CaPt4Ga2 (P42/mnm); DFT (r2SCAN); real part of the dielectric function at 633 nm 3.5; imaginary part of the dielectric function at 633 nm 20
Li$_{3}$Cu$_{4}$Ga$_{2}$ (P$\bar{3}$m1, no. 164); DFT (r2SCAN); real part of the dielectric function at 633 nm -17; imaginary part of the dielectric function at 633 nm 4.1
ScPd$_{3}$Au$_{4}$ (Immm, no. 71); DFT (r2SCAN); real part of the dielectric function at 633 nm 3.6; imaginary part of the dielectric function at 633 nm 22
In5Ga2Sn (P-1); DFT (r2SCAN); real part of the dielectric function at 633 nm -37; imaginary part of the dielectric function at 633 nm 26